First-principles data

## LiFeF4 (space group P21212)
r2SCAN+U results
density: 3.54 g/cm³

## Na2 Pd1 S2 (space group Cmc2$_{1}$)
r²SCAN results
formation energy: -1.00 eV/atom

## Th2Si(P2O7)3 (space group P-3c1)
r²SCAN results
density: 3.67 g/cm³
energy above competing phases: 27 meV/atom
cohesive energy: 6.02 eV/atom

## Ba2NbSbO6 (space group R3)
r²SCAN results
volume: 16.4 Å³/atom

## Ca1 N2 W1 (space group P6$_{3}$/mmc)
r²SCAN results
density: 9.32 g/cm³
cohesive energy: 6.00 eV/atom

## LiMn6Ga2Ge4 (space group Amm2)
r²SCAN results
density: 6.50 g/cm³
energy above competing phases: 71 meV/atom
cohesive energy: 3.40 eV/atom
states at Fermi level: 0.41 per eV per atom

## Mn2 Pt1 Rh1 (space group I4/mmm)
r²SCAN results
net magnetic moment: 0.00 μB/atom

## Br2 Hg8 O5 (space group P1)
r2SCAN+rVV10 results
density: 10.05 g/cm³
cohesive energy: 1.91 eV/atom

## InGeAsSe (space group P-3m1)
r2SCAN+rVV10 results
density: 5.31 g/cm³
cohesive energy: 3.43 eV/atom

## Cd1 Hg1 Se2 (space group P3m1)
PET-OMat-S (machine-learned potential) results
formation energy: -0.41 eV/atom

## Ag1 Mo3 (space group P4/mmm)
LDA results
density of states within about 0.2 eV of the Fermi level: 0.783 states/eV per atom
mean Fermi velocity: 5.512 10⁵ m/s

## O4 Ru1 Sr1 (space group Cmc2$_{1}$)
r²SCAN results
density: 5.02 g/cm³
cohesive energy: 5.01 eV/atom